DFT results

AuPdIn intermetallic (F-43m, cubic) was studied in RPBE, where its cell volume V equals 265.8 Å³, its number of atoms in the cell equals 12 and its volume per atom equals 22.15 Å³.

Within r2SCAN meta-GGA, As6Ba3Cu2MgMn6Te2 (Imm2, orthorhombic) is found to have a cell volume V (Z = 2) of 945.2 Å³.

BFe5Ge2 (I4/mcm, tetragonal) was studied in r2SCAN meta-GGA, where its cell volume V (Z = 4) equals 361.9 Å³ and its volume per atom equals 11.31 Å³.

InBi intermetallic (P4/nmm, tetragonal) was studied in DFT (PBEsol), where its cell volume V equals 116.2 Å³, its number of formula units Z equals 2 and its volume per atom equals 29.06 Å³.

Ag2F2SSeSr2 (Pmma, orthorhombic) was studied in r2SCAN+rVV10, where its cell volume V equals 306.4 Å³, its number of formula units Z equals 2 and its volume per atom equals 19.15 Å³.

Within r2SCAN+SOC, In4GaP4Bi (Imm2) is found to have a cell volume V of 535.4 Å³ and a number of atoms in the cell of 20.

Within PET-MAD-S 1.6 (machine-learned potential), MgLaCuGa intermetallic (F-43m, cubic) is found to have a cell volume V of 342.7 Å³ and a number of atoms in the cell of 16.

Within r2SCAN+rVV10, K2NiTiS4 (potassium nickel titanium sulfide) (C2/c, monoclinic) is found to have a cell volume V of 810.9 Å³ and a number of formula units Z of 4.

CaB2O4 (I4/m) was studied in HSE06 hybrid DFT, where its cell volume V (14 atoms) equals 139.2 Å³ and its volume per atom equals 9.946 Å³.

Within r2SCAN+rVV10, NaSnIrH6 (sodium tin iridium hydride) (P3m1, trigonal) is found to have a cell volume V of 96.18 Å³ and a number of atoms in the cell of 9.

Within rigid-ion Morse (force field), MgSiO3 (Cm) is found to have a cell volume V (20 atoms) of 202.0 Å³.

Within DFT-LDA, Ag2LaZn3 intermetallic (P6/mmm, hexagonal) is found to have a cell volume V (6 atoms) of 107.6 Å³ and a volume per atom of 17.93 Å³.

LaYIrO5 (lanthanum yttrium iridium oxide) (C2/m, monoclinic) was studied in r2SCAN meta-GGA, where its cell volume V (Z = 8) equals 904.3 Å³.

Within mBEEF, Ba2AuN (barium gold nitride) (R3m, rhombohedral) is found to have a cell volume V (hexagonal axes, Z = 3) of 343.2 Å³ and a volume per atom of 28.60 Å³.

Within r2SCAN+rVV10, ScZr2N2 (R-3m) is found to have a cell volume V (hexagonal axes) of 213.3 Å³ and a number of formula units Z of 3.

Al4AsP2Sb (Pm, monoclinic) was studied in GFN1-xTB (tight binding), where its cell volume V equals 177.5 Å³ and its number of formula units Z equals 1.